Computed values

| Crystal | Space group | Theory | Result | measured |
|---|---|---|---|---|
| TlFeSe2 | C2/m, #12 | r2SCAN+SOC | magnetic anisotropy constant K 0.49 MJ/m³; magneto-crystalline anisotropy energy E_MCA 0.32 meV per magnetic atom | - |
| W2Fe3Co | P63/mmc | r2SCAN+SOC | magnetic anisotropy constant K -6.73 MJ/m³; magneto-crystalline anisotropy energy E_MCA -0.80 meV per magnetic atom; spin magnetization 1.43 T | - |
| La12Co6Pd | Im-3, #204 | r2SCAN+SOC | magnetic anisotropy constant K 0.074 MJ/m³ | - |
| MnPt3 | P63/mmc, #194 | r2SCAN+SOC | magnetic anisotropy constant K 1.55 MJ/m³; magneto-crystalline anisotropy energy E_MCA 0.58 meV per magnetic atom; magnetic anisotropy field H_K 4.7 T; dimensionless magnetic hardness (κ) 1.67; upper limit of the energy product 139 kJ/m³; spin magnetization 0.84 T | MnPt3 (Cu3Au (L1_2) type, Pm-3m): saturation magnetisation = 0.804 T (80 K) |
| MnTiWO6 | P-31c | r2SCAN+SOC | magnetic anisotropy constant K -0.28 MJ/m³; magneto-crystalline anisotropy energy E_MCA -0.18 meV per magnetic atom | - |
| V2MoSe2S4 | P3m1, #156 | r2SCAN+SOC | magnetic anisotropy constant K -0.21 MJ/m³; magneto-crystalline anisotropy energy E_MCA -0.11 meV per magnetic atom | - |
| TlFe(CO3)2 | R-3 | r2SCAN+SOC | magnetic anisotropy constant K 0.022 MJ/m³; magneto-crystalline anisotropy energy E_MCA 0.018 meV per magnetic atom | - |
| ScMg2Co9 | R-3m, #166 | r2SCAN+SOC | magnetic anisotropy constant K 3.30 MJ/m³; magneto-crystalline anisotropy energy E_MCA 0.36 meV per magnetic atom; magnetic anisotropy field H_K 7.8 T; dimensionless magnetic hardness (κ) 1.92; upper limit of the energy product 223 kJ/m³; spin magnetization 1.06 T | - |